Within r²SCAN, Pr(HCO2)3 (space group R3m) is found to have a K/G of 2.55, a longitudinal speed of sound of 6.01 km/s, a vt of 3.05 km/s, an average sound speed v_avg of 3.42 km/s, a Debye temp. of 467 K and a κph,min of 1.4 W/mK.
Within Boltzmann equation in r2SCAN, Bi6CoO12 (bismuth cobalt oxide) (space group P-1) (remark: without scattering by spins) is found to have a r2SCAN Boltzmann-transport lattice thermal conductivity anisotropy (highest/lowest direction) at 300 K of 1.39, a lattice contribution to the thermal conductivity along the least conducting axis at 300 K, calculated by solving the BTE with the r²SCAN functional of 0.82 W/mK and an orientationally averaged κ_lat at 300 K from r2SCAN of 0.96 W/mK.
Within r²SCAN, Y3NiIn3Sn2 (space group P-62m) is found to have a net magnetic moment μ of 0.00 μ_B/atom.
intermetallic Mg2Rh2AgZn5 (space group P4/mbm) was studied in r²SCAN, where its reflectance (λ = 450 nm) equals 47 %, its reflectance (λ = 550 nm) equals 57 %, its reflectance (λ = 633 nm) equals 67 % and its reflectance (λ = 650 nm) equals 68 %.